Compound  Space group  Theory  in-plane m_e* [m₀]  Electron effective mass m_n* (density of states) [m₀]  N_C (300 K) [cm^-3]  CB1–CB2 separation [eV]  Hole mass [m₀]  Hole eff. mass (in-plane) [m₀]
ScOCl (scandium oxychloride)  Pmmn, #59  r2SCAN+rVV10  1.4  4.4  2.3e+20  0.00  2.0  1.5